With r²SCAN, we obtain for HfRu6P4 [P-6m2] a calculated density of 10.09 g/cm³, a decomposition energy (negative if stable) of 8 meV per atom, a cohesive energy of 6.00 eV atom⁻¹ and a N(EF) of 0.37 per eV per atom.
With r²SCAN, we obtain for cubic MnTa15C16 [Im-3m] a calculated density of 13.90 g/cm³, a decomposition energy (negative if stable) of 26 meV per atom, a cohesive energy of 8.26 eV atom⁻¹ and a N(EF) of 0.35 per eV per atom.
Calculations on orthorhombic Al2EuS4 [Cccm] with r²SCAN yield a calculated density of 3.43 g/cm³, a decomposition energy (negative if stable) of -70 meV per atom and a cohesive energy of 4.69 eV atom⁻¹.
With r²SCAN, we obtain for trigonal Zr4C3Br2 [P-3m1] a calculated density of 5.99 g/cm³, a decomposition energy (negative if stable) of 9 meV per atom, a cohesive energy of 6.59 eV atom⁻¹ and a N(EF) of 0.17 per eV per atom.
Calculations on amorphous Hf82Zr18 oxide with r2SCAN+rVV10 (remark: a learned potential made the glass) yield a mass density (ρ) of 8.802 g/cm³, a tensile modulus of 152.249 GPa, a ⟨CN_cation⟩ of 6.518, a mean nearest-neighbour bond distance of 2.111 Å and a ΔE_form of -3.714 eV atom⁻¹.
With r2SCAN+U, we obtain for triclinic WZrSr2O6 [P-1] a calculated density of 6.76 g/cm³.
With r2SCAN+rVV10, we obtain for TiSiTe3 [R-3] a calculated density of 5.32 g/cm³.
With r²SCAN, we obtain for spinel CoFe2S4 [Fd-3m] a calculated density of 4.21 g/cm³, a decomposition energy (negative if stable) of 72 meV per atom, a cohesive energy of 4.18 eV atom⁻¹ and a N(EF) of 0.83 per eV per atom.
With r²SCAN, we obtain for rhombohedral Pd2Mo3V3 [R32] a calculated density of 9.329 g/cm³, a mean nearest-neighbour distance of 2.493 Å, a unit cell dimension a of 6.914 Å, a unit cell dimension c of 8.429 Å and a mean Pd-site bond distance (CN = 12) of 2.732 Å.
With r²SCAN, we obtain for CdIr2S4 [Fd-3m] a calculated density of 7.76 g/cm³, a decomposition energy (negative if stable) of -18 meV per atom and a cohesive energy of 4.49 eV atom⁻¹.
With r²SCAN, we obtain for tetragonal CuFe4Ti5 [P4/mmm] a calculated density of 6.56 g/cm³.
With r²SCAN, we obtain for Pd12PtCu6 [R-3] a calculated density of 11.61 g/cm³, a decomposition energy (negative if stable) of 19 meV per atom, a cohesive energy of 4.19 eV atom⁻¹ and a N(EF) of 1.17 per eV per atom.
With r²SCAN, we obtain for tetragonal WMoB [P4/nbm] (2/2 superlattice) a calculated density of 13.18 g/cm³, a mean nearest-neighbour distance of 2.372 Å, a unit cell dimension a of 5.547 Å, a unit cell dimension c of 9.520 Å, a mean W–neighbor distance (15 nearest neighbors) of 2.757 Å and a mean Mo–neighbor distance (15 nearest neighbors) of 2.757 Å.
Calculations on orthorhombic ZnK2Te2 [Ibam] with r2SCAN+rVV10 yield a calculated density of 3.81 g/cm³, a decomposition energy (negative if stable) of -51 meV per atom and a cohesive energy of 2.74 eV atom⁻¹.
Calculations on glassy SnO2-In2O3-HfO2 (36.1 mol% HfO2 and 20.5 mol% In2O3, balance SnO2) with r2SCAN+rVV10 (remark: a learned potential made the glass) yield a mass density (ρ) of 7.480 g/cm³, a tensile modulus of 126.486 GPa, a ⟨CN_cation⟩ of 5.981, a mean nearest-neighbour bond distance of 2.108 Å and a ΔE_form of -2.378 eV atom⁻¹.
Calculations on glassy HfO2-WO3-GeO2-TiO2 (28 mol% WO3, 12 mol% GeO2 and 7 mol% TiO2, balance HfO2) with r2SCAN+rVV10 (remark: a learned potential made the glass; the cells have voids) yield a mass density (ρ) of 6.94 g/cm³.
Calculations on tetragonal Au2TaMg [P4/mmm] with r²SCAN yield a calculated density of 14.36 g/cm³, a mean nearest-neighbour distance of 2.852 Å, a unit cell dimension a of 3.012 Å, a unit cell dimension c of 7.635 Å and a mean Au–neighbor distance (12 nearest neighbors) of 2.911 Å.
With r²SCAN, we obtain for triclinic ordered CsSbSe0.5Te1.5 [P1] a calculated density of 4.337 g/cm³, a mean nearest-neighbour distance of 2.951 Å, a unit cell dimension a of 7.356 Å, a b of 7.697 Å, a unit cell dimension c of 7.720 Å and a d_avg (Se site to first-shell neighbours) of 2.537 Å.
Calculations on rhombohedral ordered Ba0.2Sr0.8 [R-3m] with r²SCAN yield a calculated density of 2.74 g/cm³, a cohesive energy of 1.85 eV atom⁻¹ and a N(EF) of 1.00 per eV per atom.
With r2SCANh, we obtain for triclinic Sn8Cd3Be4RuP16 [P1] a calculated density of 4.55 g/cm³ and a decomposition energy (negative if stable) of 111 meV per atom.
Calculations on trigonal Mo2Zn3N4 [P3m1] with r²SCAN yield a calculated density of 7.47 g/cm³, a decomposition energy (negative if stable) of 23 meV per atom, a cohesive energy of 4.24 eV atom⁻¹ and a N(EF) of 0.04 per eV per atom.
With r2SCAN+rVV10, we obtain for glassy HfO2-La2O3-Al2O3-SiO2 (21.5 mol% La2O3, 17.4 mol% Al2O3 and 9.7 mol% SiO2, balance HfO2) (remark: a learned potential made the glass) a mass density (ρ) of 6.53 g/cm³.
With r²SCAN, we obtain for monoclinic SrCs2P2O7 [C2/c] a calculated density of 4.20 g/cm³.
With r²SCAN, we obtain for orthorhombic ordered Mg0.25Cd0.5Zn0.25S0.25Te0.75 [Amm2] a calculated density of 4.964 g/cm³, a mean nearest-neighbour distance of 2.631 Å, a unit cell dimension a of 4.391 Å, a b of 8.913 Å, a unit cell dimension c of 12.47 Å and a mean Mg-site bond distance (CN = 4) of 2.718 Å.